DFT results

According to r2SCAN, Sc6Pd5Au (Cmmm) has a nearest neighbours (Sc–Pd) of 2.82 Å and a nearest neighbours (Sc–Au) of 2.88 Å.
At the r2SCAN level, Y8PdGa2 (C2/m) shows a nearest neighbours (Y–Pd) of 2.95 Å and a nearest neighbours (Y–Ga) of 2.98 Å.
At the r2SCAN level, La2Ni3AlSi4 (P-4m2) shows a nearest neighbours (Ni–Si) of 2.35 Å, a nearest neighbours (Al–Si) of 2.50 Å and a nearest neighbours (La–Si) of 3.11 Å.
According to r2SCAN, NaLaSiS4 (P21) has a nearest neighbours (Si–S) of 2.09 Å, a nearest neighbours (La–S) of 2.88 Å and a nearest neighbours (Na–S) of 2.94 Å.
According to r2SCAN, Au13Si2 (P-1) has a nearest neighbours (Au–Si) of 2.45 Å and a nearest neighbours (Au–Au) of 2.78 Å.
According to r2SCAN, PaNpZr2N4 (P2/m) has a nearest neighbours (Zr–N) of 2.28 Å, a nearest neighbours (Pa–N) of 2.43 Å and a nearest neighbours (Np–N) of 2.47 Å.
At the r2SCAN level, LaYIn4 (Imm2) shows a nearest neighbours (In–In) of 2.89 Å, a nearest neighbours (Y–In) of 3.34 Å and a nearest neighbours (La–In) of 3.41 Å.
At the r2SCAN level, fcc yttrium(III) hydride shows a nearest neighbours (H–H) of 2.23 Å and a nearest neighbours (Y–H) of 2.23 Å.
According to r2SCAN, La2Rh4GaAs3 (P-4m2) has a nearest neighbours (Rh–As) of 2.45 Å, a nearest neighbours (Rh–Ga) of 2.49 Å and a nearest neighbours (La–Rh) of 3.26 Å.
According to r²SCAN+rVV10, SrCaZnAs2 (Cmc2_1) has a nearest neighbours (Zn–As) of 2.53 Å, a nearest neighbours (Ca–As) of 2.89 Å and a nearest neighbours (Sr–As) of 3.10 Å.
At the r2SCAN level, ZrCoNiZn (F-43m) shows a nearest neighbours (Co–Zn) of 2.62 Å, a nearest neighbours (Zr–Co) of 2.62 Å and a nearest neighbours (Zr–Ni) of 2.62 Å.
According to r2SCAN, Au4In2AlSn3 (P3m1) has a nearest neighbours (Au–In) of 2.68 Å, a nearest neighbours (Au–Al) of 2.69 Å and a nearest neighbours (Au–Sn) of 2.78 Å.
According to r2SCAN, Ag3Ga2 (Pnma) has a nearest neighbours (Ag–Ga) of 2.69 Å.
At the r2SCAN level, Zr4Co2In3Ga2 (P2/m) shows a nearest neighbours (Co–Ga) of 2.58 Å, a nearest neighbours (Zr–Co) of 2.63 Å, a nearest neighbours (Co–In) of 2.79 Å and a nearest neighbours (In–Ga) of 2.87 Å.
At the r2SCAN level, CeNi4Si (Cmmm) shows a nearest neighbours (Ni–Si) of 2.38 Å and a nearest neighbours (Ce–Ni) of 2.73 Å.
According to r²SCAN+rVV10, K2Cr2SiSe6 (C2/m) has a nearest neighbours (Si–Se) of 2.47 Å, a nearest neighbours (Cr–Se) of 2.54 Å and a nearest neighbours (K–Se) of 3.24 Å.
At the r2SCAN level, yttrium oxyborate (Y3BO6) (Cmc2_1) shows a nearest neighbours (B–O) of 1.50 Å and a nearest neighbours (Y–O) of 2.16 Å.
At the r2SCAN level, Zr2Co2Ga (C2/c) shows a nearest neighbours (Co–Co) of 2.20 Å, a nearest neighbours (Co–Ga) of 2.47 Å and a nearest neighbours (Zr–Co) of 2.64 Å.
According to r2SCAN, EuNiAl4Si2 (P4/mmm) has a nearest neighbours (Si–Si) of 2.35 Å, a nearest neighbours (Ni–Al) of 2.45 Å and a nearest neighbours (Eu–Si) of 3.15 Å.
According to r²SCAN+U, BiNiRhO6 (P4_2nm) has a nearest neighbours (Rh–O) of 1.93 Å, a nearest neighbours (Ni–O) of 2.01 Å and a nearest neighbours (Bi–O) of 2.10 Å.
According to r2SCAN, Y3RhPt2Zn3 (P-62m) has a nearest neighbours (Rh–Zn) of 2.61 Å, a nearest neighbours (Pt–Zn) of 2.78 Å and a nearest neighbours (Y–Rh) of 2.89 Å.
At the r2SCAN level, Na5PS4F2 (Amm2) shows a nearest neighbours (P–S) of 2.05 Å and a nearest neighbours (Na–F) of 2.21 Å.
According to r2SCAN, chromium(III) carbodiimide (Cr2(CN2)3) (R-3c) has a nearest neighbours (C–N) of 1.22 Å and a nearest neighbours (Cr–N) of 2.03 Å.
According to r2SCAN, La5Zn2Ga (I4/mcm) has a nearest neighbours (Zn–Zn) of 2.55 Å, a nearest neighbours (La–Zn) of 3.15 Å and a nearest neighbours (La–Ga) of 3.27 Å.